First-principles data

When MnBe₁₅Sn₁₆P₃₂ (space group P-4) is calculated with r²SCAN (remark: the magnetic order is undecided), the magnetic moment per formula unit is 5.00 μB.
When Fe₅Co₃NiPd (space group Cm) is calculated with PBEsol (remark: another spin order may be lower), the magnetic moment per formula unit is 19.81 μB.
When Bi₂GeSe₅ (space group P-3m1) is calculated with r²SCAN+rVV10, the magnetic moment per formula unit is 0.00 μB.
We ran r²SCAN on LaPt₄Hg (space group Cmmm) and found that its magnetic moment per formula unit is 0.00 μB.
When HfFeSb (space group P6₃mc) is calculated with WC (remark: another spin order may be lower), the magnetic moment per formula unit is 0.91 μB.
We ran r²SCAN on double perovskite Ba₂CaWO₆ (space group Fm-3m) and found that its magnetic moment per formula unit is 0.00 μB.
When La₇B (space group C2/m) is calculated with r²SCAN, the magnetic moment per formula unit is 0.00 μB.
We ran PBE on NaGdF₄ (space group I4₁/amd) and found that its magnetic moment per formula unit is 0.00 μB.
We ran PBEsol on CsNb5W4Si18N36 (space group P-6) and found that its magnetic moment per formula unit is 0.00 μB.
When WCoFe6 (space group Fmmm) is calculated with LDA, the magnetic moment per formula unit is 0.00 μB.
We ran r²SCAN on Li3Mg2ZnN3 (space group I-4m2) and found that its magnetic moment per formula unit is 0.00 μB.
When Na₂AgHg (space group F-43m) is calculated with r²SCAN, the magnetic moment per formula unit is 0.00 μB.
We ran r²SCAN on KPt4Ge (space group Cmcm) and found that its magnetic moment per formula unit is 0.00 μB.
We ran r²SCAN on CsCl-type ScPt and found that its magnetic moment per formula unit is 0.00 μB.
When Na₆Pd₃TeS₅ (space group Cm) is calculated with rev-vdW-DF2, the magnetic moment per formula unit is 0.00 μB.
When Sc₅Mn₄Cu (space group P4/mmm) is calculated with PBEsol+SOC (remark: another spin order may be lower), the magnetic moment per formula unit is 7.46 μB.
We ran r²SCAN on Fe₃Pb₄ (space group C2/m) and found that its magnetic moment per formula unit is 0.00 μB.
When CoIrO3 (space group R3c) is calculated with r²SCAN+U, the magnetic moment per formula unit is 4.0 μB.
When RuMnO₄ (space group Cmmm) is calculated with optB86b-vdW (remark: doubtful), the magnetic moment per formula unit is 1.58 μB.
We ran r²SCAN on rock-salt CaTe and found that its magnetic moment per formula unit is 0.00 μB.
We ran SCAN on Fe₂Al₃ (space group P-3m1) and found that its magnetic moment per formula unit is 0.00 μB.
When RuNiPtIn (space group F-43m) is calculated with WC (remark: another spin order may be lower), the magnetic moment per formula unit is 1.35 μB.
We ran r²SCAN+rVV10 on YV6Sn6 (space group P6/mmm) and found that its magnetic moment per formula unit is 0.00 μB.
When Sr₃VO₄ (space group P2/c) is calculated with WC, the magnetic moment per formula unit is 0.00 μB.
When LiPr₂S₂F₃ (space group Immm) is calculated with r²SCAN (remark: 4f moments left out), the magnetic moment per formula unit is 0.00 μB.
When Ru₂Se₃S (space group P2₁) is calculated with r²SCAN+rVV10, the magnetic moment per formula unit is 0.00 μB.
When Ba₄TiBi₄ (space group P-42₁c) is calculated with r²SCAN+rVV10, the magnetic moment per formula unit is 0.00 μB.
When Cd₂SeS (space group I-42d) is calculated with r²SCAN, the magnetic moment per formula unit is 0.00 μB.
When LiYPt₂ (space group Fm-3m) is calculated with PBEsol, the magnetic moment per formula unit is 0.00 μB.
We ran r²SCAN on La₈CoRuPt₂ (space group P2/m) and found that its magnetic moment per formula unit is 0.00 μB.
We ran r²SCAN on MnCo₅Ga₆ (space group Immm) and found that its magnetic moment per formula unit is 0.00 μB.
We ran r²SCAN on Ba₂NiOF₅ (space group C2/c) (remark: another spin order may be lower) and found that its magnetic moment per formula unit is 1.00 μB.